Simulation summary

Q: What does r2SCAN meta-GGA give for CuAlW2O8 (P2/c)?
A: The W–O nearest-neighbor distance is 1.80 Å, the Al–O nearest-neighbor distance is 1.89 Å and the Cu–O nearest-neighbor distance is 2.01 Å.

Task: estimate the r2SCAN meta-GGA result for WNi5Ir4 (P-1).
Answer: electric field gradient (EFG) V_zz at tungsten nuclei 15.5 ×10²¹ V/m² and EFG asymmetry parameter η at the W site 0.60